Calculated properties

Ag4Cd3Al in P4/mmm / DFT-r2SCAN / magnetic moment 0.00 μB per formula unit
Nb₆AlBi in Pmma / DFT-r2SCAN / total spin moment 0.00 μB per formula unit